Compound  Symmetry  System  Method  Remark  Result
ZnSnAsP  R3m  -  HSE06+SOC  -  relaxation-time-normalized electrical conductivity of the undoped crystal at 300 K 1.4e-05 ×10¹⁸ per Ω m s; relaxation-time-normalized electrical conductivity of the undoped crystal at 600 K 0.011 ×10¹⁸ per Ω m s; relaxation-time-normalized electrical conductivity of the undoped crystal at 900 K 0.15 ×10¹⁸ per Ω m s
P6/mmm ThIr5(10-10) on I4/mcm CuAl2(101)  -  -  r2SCAN+rVV10  -  work of separation W_sep 4.45 J/m²; shortest nearest-neighbor distance across the interface 2.35 Å; contact potential V_c 0.901 eV
tetragonal SnIr5Mg2Si2  P4/mbm, #127  -  r²SCAN  -  average Bader volume per Mg atom 5.5 Å^3; average Bader volume per Ir atom 22.3 Å^3; average Bader volume per Sn atom 15.2 Å^3; average Bader volume per Si atom 8.4 Å^3
trigonal Al2ScF9  P-3m1, #164  -  r2SCAN shifted to the HSE06 gap  -  long-wavelength limit of the optical refractive index n_∞ 1.37; high-frequency dielectric constant 1.89; 589 nm refractive index 1.38; zero-frequency electronic birefringence Δn(0) 0.007; optical birefringence at 589 nm 0.007; reciprocal dispersive power 110
YCo2In  Pmma  (001) surface, ending in In over Y  r²SCAN  -  surface energy σ 0.90 J/m²
orthorhombic calcium manganese oxide  Cmcm, #63  -  r2SCAN+U shifted to the HSE06 gap  -  refractive index n_a at 589 nm 2.56; refractive index at 589 nm for light polarized along b 2.34; refractive index along the c axis at 589 nm 2.62
K2NpW3O12  R-3m  -  r2SCAN+U  -  highest spin moment in any atom-centred sphere 2.58 μ_B
indium monophosphide  -  Sr substituting for In (Sr_In)  r2SCAN+rVV10, against HSE06's band edges  -  defect acceptor level above the valence band edge 0.47 eV; distance of the deepest charge transition level from the closer band edge 0.47 eV
tetragonal In4ZnTi5  P4/mmm, #123  -  r²SCAN  -  interband imaginary permittivity ε″ at 0.5 eV 42; interband imaginary permittivity ε″ at 0.75 eV 31; interband imaginary permittivity ε″ at 1 eV 29; interband imaginary permittivity ε″ at 1.25 eV 25; interband imaginary permittivity ε″ at 1.5 eV 21; interband imaginary permittivity ε″ at 2 eV 18
AgPt2Te3  P-3m1  -  HSE  -  calculated band gap with SOC 0.00 eV
Al4C3(0001)/GeS(100) junction  -  -  r2SCAN+rVV10 with HSE06 band edges  -  VBM of Al4C3 relative to GeS 0.139 eV; CBM of Al4C3 relative to GeS 0.593 eV
monoclinic niobium(IV) oxide  C2/m, #12  -  HSE06+SOC  -  intrinsic Seebeck coefficient at 300 K with DOS scattering -390 μV/K; intrinsic Seebeck coefficient at 600 K with DOS scattering -268 μV/K; intrinsic Seebeck coefficient at 900 K with DOS scattering -214 μV/K
monoclinic LiCm2RuO6  P2_1/c, #14  -  r²SCAN  -  average volume per atom 11.8 Å3/atom
monoclinic SnGa2MgN4  Pm, #6  P substituting for N (P_N) (next to 3 Ga and 1 Mg), 1/16 substitution  HSE  -  calculated widest gap in the density of states around E_F 1.871 eV; calculated E_LUMO − E_HOMO 1.871 eV
ScNb3O6  R32  -  HSE  -  calculated energy gap 1.76 eV
non-crystalline Ge12Te38Se50  -  -  r2SCAN+rVV10  a learned potential made the glass  density ρ 4.88 g/cc